trigonal barium zinc oxide (BaZnO2) (space group P3121, trigonal); rigid-ion Morse (force field); unit cell volume (12 atoms): 204.9 Å³
orthorhombic LuAgS2 (space group Pnma, orthorhombic); DFT (r2SCAN); unit cell volume (Z = 4): 347.0 Å³
HfN (space group P-62m); SevenNet-l3i5 (machine-learned potential); unit cell volume (Z = 3): 77.26 Å³; volume per atom: 12.88 Å³
Mo4Se3 (space group R-3m); DFT (LDA); unit cell volume (hexagonal axes): 349.5 Å³; number of atoms in the cell: 21; volume per atom: 16.64 Å³